Simulation summary

BiNbO4 in Pnna; r²SCAN; mean Bader charge (Bi) 2.00 e; mean Bader charge (Nb) 2.88 e; mean Bader charge (O) -1.22 e
monoclinic Zn3BiClI2 in Pm; LDA+SOC; volume 30.5 Å³ per atom
CaZrP2O8 in C2/m; MACE-MPA-0+D3(BJ) (machine-learned potential); lowest optical phonon at the zone centre (negative if imaginary) 52.90 cm⁻¹
B3AlN4 in Amm2; PET-OMat-S (machine-learned potential); elastic Debye temperature 1344 K
monoclinic Ni2V2O7 in P21/c, at T = 300 K; r2SCAN+U; median free path (heat carriers) 71 nm; median speed (heat carriers) 3.4 km/s; median lifetime (heat carriers) 15 ps
monoclinic Cu(SO4)2 in C2/m; r2SCAN+rVV10; formation energy -0.99 eV per atom
hexagonal ordered Y2CTe0.5S0.5 in P-6m2; r²SCAN; computed band gap 0.00 eV
Ag2MgTeS4 in Imma; r²SCAN; shear modulus 25.6 GPa; Young's modulus 69.0 GPa; Poisson ratio 0.34; density 5.21 g/cm³; hydrostatic bulk modulus 73.9 GPa; universal anisotropy index 0.06
Si3GeSn2 in P3m1, -2% biaxial strain in the (0001) plane; HSE; computed band gap 0.00 eV
α-CaF2; HSE; computed band gap 9.31 eV; vs lab value: band gap = 12.0 eV (298 K)
RbLiCrCl6 in C2; r2SCAN+U+rVV10; magnetisation 0.096 T
orthorhombic Cu2CdGeSe2S2 in Fmm2; r²SCAN; mean Bader basin volume (Cu) 14.6 Å³; mean Bader basin volume (Cd) 20.4 Å³; mean Bader basin volume (Ge) 15.0 Å³; mean Bader basin volume (Se) 28.4 Å³; mean Bader basin volume (S) 24.8 Å³
monoclinic MgNiNpO6 in C2/c; r2SCAN+U; distance to the next valence band of its spin 0.11 eV
monoclinic In3Al13S21 in Cm; r²SCAN; electron effective mass 2.50 electron masses
β-NaFeO2-type MgSiN2, at T = 600 K; r²SCAN; lattice thermal conductivity 24 W/(m K); isotopically pure lattice thermal conductivity 25 W/(m K); lattice thermal conductivity in 100 nm grains 14 W/(m K); lattice thermal diffusivity 7.2 mm²/s; isochoric heat capacity 3.36 MJ/(m³ K); heat capacity weighted anharmonic linewidth percent of frequency 0.96
MgZnAsBr in P-3m1, temperature: 900, bands: hse06, carriers: electrons, doping: 19; strained cells' levels (r2SCAN, without spin-orbit coupling); electrons' deformation potential 2.5 eV
Pd3Al2Sn3 in R-3m; PBEsol+DMFT; largest lasting moment of a d shell in the paramagnet 0.013 μB; largest instantaneous moment of a d shell 0.676 μB; mass enhancement of the quasiparticles 1.008
rhombohedral Ba2LuBiO6 in R-3; GGA-PBEsol; mean electronic relative permittivity 5.218; long-wavelength refractive index (mean over directions) 2.284; birefringence (extraordinary less ordinary index) -0.019
monoclinic CrAu5 in P2/m; GGA-PBEsol (remark: not the ground state; doubtful: it relaxed to a cell whose proportions differ from the given one's by over 8%); lowest optical phonon at the zone centre (negative if imaginary) 67.50 cm⁻¹
monoclinic Li2ZrGeS4 in P2/m; r2SCAN + SOC; valence spin splitting 0.00 meV; valence spin splitting coefficient α 0.00 eV Å; conduction spin splitting 0.00 meV; conduction spin splitting coefficient α 0.00 eV Å
hexagonal LuPdAs in P-62m; r²SCAN; states at the Fermi level 0.11 per eV per atom
Sn5Sb4Se in I4/mmm; r2SCAN+rVV10; computed band gap with spin-orbit coupling 0.00 eV
rhombohedral Na3Cr3USe8 in R-3m; r²SCAN; electron mass (in the ab plane) 0.82 m_e; electron mass (along c) 2.3 m_e
orthorhombic AgCuS(010)/cubic GaP(110) stack; r2SCAN+rVV10; work of separation 1.03 J/m²; shortest distance across 2.21 Å; interface dipole 0.59 eV